Computed values

Crystal & Space group & System & Functional & Remark & Result \\
\hline
YAgCl$_4$ & No. 10 & - & r²SCAN+rVV10 & - & E_above_hull 49 meV/atom; energy of cohesion 4.11 eV atom⁻¹; density 3.55 g/cc \\
SrNiCuGa & No. 160 & - & HSE03 & - & lowest ω$_{opt}$(Γ) (< 0 if imaginary) 68.19 cm-1 \\
NiSi(011) (Pnma)/GeO$_2$(101) (P4$_2$/mnm) stack, lattice match 2 & - & - & r²SCAN+rVV10 with HSE06 band edges & this method failed a lab check: a barrier's change between two metals on one substrate & Schottky barrier height for electrons 0.413 eV; Schottky barrier height for holes 3.34 eV \\
Ga$_2$AlNP$_2$ & No. 119 & - & DFT-HSE06 & - & calculated band gap E$_g$ 1.53 eV \\
Ba4N2FCl & R-3m & - & DFT-HSE06 & - & c$_{13}$ 29.30 GPa; c$_{33}$ 76.14 GPa; c$_{44}$ 20.18 GPa; Hill-averaged Poisson ratio 0.298; longitudinal sound velocity v$_l$ (polycrystalline) 3.808 km s⁻¹; polycrystalline shear wave velocity 2.042 km s⁻¹ \\
Ba$_2$Lu$_2$O$_5$ & No. 46 & - & DFT-r2SCAN & - & spontaneous polarization P$_s$ 29.1 μC/cm2; ferroelectric switching barrier (upper bound) 107 meV/atom; polar double-well depth (upper bound) 107 meV/atom; upper bound on the theoretical polarization switching field 52.6 MV/cm; energy of the nonpolar reference structure relative to the polar phase 107 meV/atom \\
Sr2Ir4SnSb3 & P-4m2 & 119Sn Mössbauer spectrum & DFT-r2SCAN & - & Sn isomer shift relative to CaSnO$_3$ or SnO$_2$ 1.59 mm/s; quadrupole splitting ΔE$_Q$ of Sn 0.99 mm/s; V$_{zz}$(Sn) -11.9 ×10²¹ V/m²; quadrupole asymmetry parameter for tin 0.00 \\
NiAs-type CoSb & P63/mmc & - & DFT-r2SCAN & - & plasma frequency 3.96 eV; root mean square (RMS) electron velocity on the Fermi surface 4.52 ×10⁵ m/s; ρλ 14.6 ×10⁻¹⁶ Ω m²; minimum plasma energy ħω_p 3.32 eV; largest intraband plasma frequency 4.25 eV; resistivity–mean free path product along the best axis 12.7 ×10⁻¹⁶ Ω m² \\
monolayer SnSe2 on Sc(0001) & - & - & r²SCAN+rVV10 & the sheet didn't stay whole & unrelaxed work of adhesion 6.77 J/m2; interfacial spacing 1.77 Å; work function Φ of the contact 3.69 eV; E$_{vac}$(with sheet) − E$_{vac}$(without sheet) 1.98 eV \\
Mg2Ga8Al & P4/mmm & - & DFT-r2SCAN & - & electron occupation of the 4s subshell per gallium atom 1.2; DOS-weighted average of E − E$_F$ over occupied Ga 4s states -5.78 eV; electron occupation of the 4p subshell per gallium atom 2.1; DOS-weighted average of E − E$_F$ over occupied Ga 4p states -3.91 eV; electron occupation of the 3p subshell per aluminum atom 2.0; DOS-weighted average of E − E$_F$ over occupied Al 3p states -4.52 eV \\
ZrW$_4$Mo$_5$ & No. 123 & - & DFT-r2SCAN & - & Im ε$_{inter}$ at ħω = 0.5 eV 125; Im ε$_{inter}$ at ħω = 0.75 eV 57; Im ε$_{inter}$ at ħω = 1 eV 41; Im ε$_{inter}$ at ħω = 1.25 eV 42; Im ε$_{inter}$ at ħω = 1.5 eV 38; Im ε$_{inter}$ at ħω = 2 eV 29 \\
TlI(001) (Cmcm)/SiGe(110) (F$\bar{4}$3m) stack & - & - & r²SCAN+rVV10 & - & work per unit area to separate the interface into two free surfaces 0.62 J/m2; smallest cross-interface atomic separation 2.56 Å; interface dipole barrier -0.84 eV \\
SrSc(PO$_4$)$_2$ & No. 12 & - & DFT-r2SCAN & - & Curie point temperature 73 K; molecular-field ordering temperature 153 K; Θ$_{CW}$ 153 K; total magnon bandwidth W$_{mag}$ 315 meV \\
Zn2GaF8 & P-1 & - & r²SCAN+rVV10 & - & density 4.58 g/cc \\
Sc$_3$Pt$_4$Sn$_4$ & No. 71 & - & DFT-r2SCAN & - & mean ε2 over 800–2500 nm (interband only, no Drude term) 21 \\
RbTlSe$_2$ & No. 140 & - & DFT-HSE06 & - & calculated minimum direct band gap 1.99 eV; calculated band-gap energy (incl. SOC) 1.76 eV; calculated lowest direct bandgap including spin-orbit interaction 1.84 eV \\
MnGeF$_4$ & No. 31 & - & r²SCAN+U & has imaginary modes & frequency of the most unstable phonon mode -46 cm-1; maximum phonon wavenumber 579 cm-1; highest LO phonon frequency at Γ 577 cm-1 \\
Ca$_2$MgCo$_2$ & No. 71 & - & DFT-r2SCAN & doubtful: it relaxed to a cell whose proportions differ from the given one's by over 8% & lowest ω$_{opt}$(Γ) (< 0 if imaginary) -358.0 cm-1 \\
Co$_3$Ge$_2$ & No. 187 & - & DFT-r2SCAN & - & 3d-projected local density of states at the Fermi level per eV per cobalt atom 1.23; 4s-projected local density of states at the Fermi level per eV per germanium atom 0.032; 4p-projected local density of states at the Fermi level per eV per germanium atom 0.26 \\
platinum disulfide (PtS$_2$) & No. 166 & - & r²SCAN with spin–orbit coupling & - & spin-splitting energy ΔE (VB) 0.00 meV; valence-band spin-splitting coefficient α 0.00 eV Å; conduction-band spin splitting 0.00 meV; spin-splitting coefficient α for conduction electrons 0.00 eV Å \\
molybdenite (molybdenum disulphide) & No. 194 & Ni at the Mo position ($\mathrm{Ni_{Mo}}$) & r²SCAN+rVV10 with HSE06 band edges & - & zero-phonon energy for electron capture at a centre of charge 0 0.88 eV; lattice reorganization energy λ (e⁻ capture, initial q = 0) 0.06 eV; E$_{em}$ (radiative e⁻ capture, initial charge 0) 0.82 eV; photoluminescence linewidth at 300 K for recombination of a conduction-band electron with the defect in charge state 0 0.13 eV \\
(0001) Mn$_4$TiTc$_3$O$_{12}$ surface & No. 161 & - & r²SCAN+U & may be polar & surface energy σ 1.56 J/m2 \\
TlAlPAs & No. 156 & - & EV93 & - & calculated smallest valence-to-conduction band gap at the same k-point 0.186 eV \\
PtPb4 on Ge(111) & - & - & DFT-r2SCAN & - & areal energy density of the interface 0.46 J/m2 \\
Ag$_2$CdSnS$_4$ & No. 31 & holes & HSE06 with spin–orbit coupling & - & (S²σ/τ)_max at T = 300 K 6.3 ×10¹⁰ W/(m K² s); (S²σ/τ)_max at T = 600 K 23 ×10¹⁰ W/(m K² s); (S²σ/τ)_max at T = 900 K 40 ×10¹⁰ W/(m K² s) \\
LaAsTe & P4/nmm & - & r²SCAN+rVV10 & - & V$_{zz}$(La) 3.45 ×10²¹ V/m²; quadrupole asymmetry parameter for lanthanum 0.00; abs(C$_Q$) for La 17.2 MHz; highest ν$_{NQR}$(La) 3.69 MHz; V$_{zz}$(As) -34.9 ×10²¹ V/m²; quadrupole asymmetry parameter for arsenic 0.00 \\
MnPt$_6$Al & No. 123 & - & DFT-r2SCAN & - & Mn magnetic moment 4.08 μB \\
Sc$_3$PdCu$_2$In$_3$ & No. 189 & - & DFT-r2SCAN & - & plasma frequency 3.16 eV; root mean square (RMS) electron velocity on the Fermi surface 3.77 ×10⁵ m/s; ρλ 20.0 ×10⁻¹⁶ Ω m²; minimum plasma energy ħω_p 1.95 eV; largest intraband plasma frequency 4.72 eV; resistivity–mean free path product along the best axis 9.38 ×10⁻¹⁶ Ω m² \\
Y6SiTe3S2 & C2/m & - & r²SCAN+rVV10 & metallic, and in good metals electrons carry most of the heat & K/μ 1.60; longitudinal sound velocity v$_L$ 5.05 km s⁻¹; v$_t$ 2.95 km s⁻¹; average sound velocity 3.27 km s⁻¹; Θ$_D$ 331 K; amorphous limit of the lattice thermal conductivity 0.70 W/(m·K) \\
scheelite-type barium molybdate & No. 88 & [100] axis strained uniaxially by +0.8% & HSE06+BSE & - & binding energy of the lowest Q = 0 exciton 2.021 eV; E$_{opt}$ (first bright exciton) 3.878 eV; 589 nm refractive index with excitonic contributions included 1.948 \\
(0001) Ba$_3$Ga$_2$Al$_3$ surface & No. 194 & terminated by a half layer of Ba, with Ga beneath & DFT-r2SCAN & - & scalar surface stress ½ Tr f (positive if tensile) 0.6 N/m \\
WMoTe4 & Cmm2 & - & r²SCAN with spin–orbit coupling & The undoped crystal's own electrons and holes change the coefficient by 10 μV/K or more up to 10¹⁹ per cm³ at 900 K, and the second set's often at heavier doping and lower temperature too. Those values hang on the gap, and on giving electrons and holes the same relaxation time. r2SCAN usually makes a gap too narrow. HSE06 gives these bands a gap of 1.07 eV & intrinsic a-axis thermopower at 600 K -5 uV/K; intrinsic a-axis thermopower at 900 K -40 uV/K; b-axis Seebeck coefficient α$_b$ (undoped, T = 600 K) -718 uV/K; b-axis Seebeck coefficient α$_b$ (undoped, T = 900 K) -471 uV/K; thermopower S (undoped, c direction, 600 K) 38 uV/K; thermopower S (undoped, c direction, 900 K) -10 uV/K \\